We ran DFT (r2SCAN) on ferroelectric orthorhombic ZrO2 and found that its cell volume (Z = 4) is 136.7 Å³.

When Al2Te3 (space group Cc) is calculated with r2SCAN+rVV10, the unit cell volume (20 atoms) is 639.4 Å³.

When Nb3WNi2Al6 (space group R3m) is calculated with DFT (PBEsol), the volume of the conventional unit cell (hexagonal axes, 36 atoms) is 516.1 Å³.

When In3SnS6 (space group P21/m) is calculated with r2SCAN+rVV10, the unit cell volume is 432.2 Å³, the number of formula units Z is 2 and the volume per atom is 21.61 Å³.

When Zn3MoN4 (space group Pmc21) is calculated with PET-OMAD-S (machine-learned potential), the cell volume V is 197.3 Å³, the number of formula units Z is 2 and the volume per atom is 12.33 Å³.

We ran DFT (r2SCAN) on K4MnGa3O8(OH)4 (space group P1) and found that its unit cell volume is 333.1 Å³ and its number of atoms in the cell is 24.

When NaPO3NH3 (space group P63) is calculated with DFT (r2SCAN), the conventional cell volume is 171.2 Å³ and the number of formula units Z is 2.

We ran r2SCAN+rVV10 on Rb2Ag2ZrS4 (space group C222) and found that its unit cell volume (18 atoms) is 484.4 Å³.

We ran Stillinger-Weber (force field) on Hg4ZnSe5 (space group R3m) and found that its unit cell volume (hexagonal axes) is 807.7 Å³ and its number of atoms in the cell is 30.

We ran PET-OMAD-S (machine-learned potential) on Pd4Pt4Zn3 (space group Cm) and found that its unit cell volume (Z = 2) is 315.7 Å³.

When Hf3N (space group R-3c) is calculated with DFT (r2SCAN), the volume of the conventional unit cell (hexagonal axes, Z = 6) is 416.1 Å³.

When LaScO4 (space group Cm) is calculated with DFT (r2SCAN), the volume of the unit cell is 156.1 Å³ and the number of formula units Z is 2.

When In2Se2S (space group R-3m) is calculated with r2SCAN+rVV10, the unit-cell volume (hexagonal axes, Z = 3) is 367.0 Å³.

When Ru5Rh (space group Pmm2) is calculated with PET-OMat-S (machine-learned potential), the volume of the unit cell is 165.6 Å³ and the number of atoms in the cell is 12.

When TiRhH (space group P4/mmm) is calculated with DFT (r2SCAN), the unit cell volume (Z = 1) is 31.53 Å³.

We ran AM05 on CdZnSe2 (space group P3m1) and found that its unit-cell volume is 103.6 Å³, its number of atoms in the cell is 4 and its volume per atom is 25.90 Å³.

We ran DFT (r2SCAN) on Ba3LaTa2O9 (space group P-3m1) and found that its cell volume V is 232.9 Å³, its number of formula units Z is 1 and its volume per atom is 15.53 Å³.

When NaBrF6 (space group R-3) is calculated with DFT (r2SCAN), the conventional cell volume (hexagonal axes, Z = 3) is 347.8 Å³.

When BaYPt2 (space group P4/mmm) is calculated with PET-OMAD-S (machine-learned potential), the volume of the conventional unit cell is 94.01 Å³ and the number of atoms in the cell is 4.

When Cu3Al5 (space group Fmm2) is calculated with DFT (r2SCAN), the volume of the unit cell is 446.5 Å³ and the number of atoms in the cell is 32.

We ran r2SCAN+U on Ca7Fe2O10 (space group I4/mmm) and found that its unit cell volume is 513.4 Å³ and its number of atoms in the cell is 38.

We ran DFT (r2SCAN) on Y16AlSi31 (space group Fmm2) and found that its unit cell volume (192 atoms) is 3686 Å³.

When AgZnGe (space group F-43m) is calculated with DFT (r2SCAN), the volume of the conventional unit cell is 225.4 Å³, the number of formula units Z is 4 and the volume per atom is 18.78 Å³.

When ZrMoSnS6 (space group P3m1) is calculated with r2SCAN+rVV10, the unit cell volume is 190.2 Å³, the number of formula units Z is 1 and the volume per atom is 21.14 Å³.